Computed values

[r²SCAN+SOC] AuKCsP [P2_1/m]: r2SCAN gap with the coupling = 0.93 eV
[r²SCAN+SOC] InAgI4 [I-4]: r2SCAN gap with the coupling = 1.97 eV
[r²SCAN+SOC] RbK3Na2Cl6 [C2/m]: r2SCAN gap with the coupling = 5.69 eV
[r²SCAN+SOC] C24H26N4 [P-1]: r2SCAN gap with the coupling = 2.69 eV
[r²SCAN+SOC] C5H5BrClN [Pca2_1]: r2SCAN gap with the coupling = 3.14 eV
[r²SCAN+SOC] C14H15FeNO2 [P2_1]: r2SCAN gap with the coupling = 2.94 eV
[r²SCAN+SOC] Al2HgO4 [I-4]: r2SCAN gap with the coupling = 1.91 eV
[r²SCAN+SOC] LuNa3Si2O7 [P6_3/m]: r2SCAN gap with the coupling = 4.36 eV
[r²SCAN+SOC] Al2Ga2GeO8 [C2/m]: r2SCAN gap with the coupling = 3.79 eV
[r²SCAN+SOC] Cd3LiCsO4 [Cm]: r2SCAN gap with the coupling = 1.43 eV
[r²SCAN+SOC] Ba8As5Cl [I-4]: r2SCAN gap with the coupling = 1.30 eV
[r²SCAN+SOC] Ag3HBr4 [P21]: r2SCAN gap with the coupling = 1.56 eV
[r²SCAN+SOC] Ca2Ag2US6 [C2/m]: r2SCAN gap with the coupling = 0.38 eV
[r²SCAN+SOC] C6H16Cl2N2O3 [P21]: r2SCAN gap with the coupling = 5.92 eV
[r²SCAN+SOC] C40H24N6O8Zn2 [P-1]: r2SCAN gap with the coupling = 2.92 eV
[r²SCAN+SOC] HgI3 [C2]: r2SCAN gap with the coupling = 1.58 eV